At the r²SCAN level, F6 Ga1 In3 (Fmmm) shows a me* of 0.39 mₑ.
At the r²SCAN+U+rVV10 level, Al1 Cl6 Mn1 (C2) shows a me* of 2.90 mₑ.
At the PBEsol level, ScWN3 (Pmc21) shows a me* of 0.51 mₑ.
According to r²SCAN, F6 Fr2 Li1 Tl1 (Fm-3m) has a me* of 0.81 mₑ.
According to r²SCAN+rVV10, As6 F46 Nd2 Xe5 (C2/m) has a me* of 15.00 mₑ.
According to r²SCAN+U+rVV10, Cl8 Na5 V1 (Cmmm) has a me* of 17.00 mₑ.
At the rVV10 level, C2 N4 O4 S3 (C2/c) (at 3 GPa) (remark: doubtful) shows a me* of 2.40 mₑ.
According to r²SCAN, As3 Cd4 P5 (P2) has a me* of 0.27 mₑ.
At the r²SCAN+rVV10 level, Hf3 K2 Mn1 S8 (R3m) shows a me* of 0.96 mₑ.
At the r²SCAN+rVV10 level, C15H22N2 (P21) shows a me* of 8.20 mₑ.
At the HSE06 level, Sr2CeZrN4 (P2/m) (1 + 1 superlattice) (remark: doubtful) shows a me* of 0.40 mₑ.
According to rVV10, C2 N2 S2 Se1 (Pnma) (at 1 GPa) has a me* of 0.72 mₑ.
According to r²SCAN+rVV10, KBiGeTe3 (P3m1) has a me* of 0.26 mₑ.
At the r²SCAN level, K1 O8 Pr1 Se2 (P21/c) shows a me* of 0.67 mₑ.
According to LDA, C16H10CdN4O2 (P-1) (remark: doubtful) has a me* of 6.71 mₑ.
At the r²SCAN level, SrYb(OH)2Br2 (P3m1) shows a me* of 0.40 mₑ.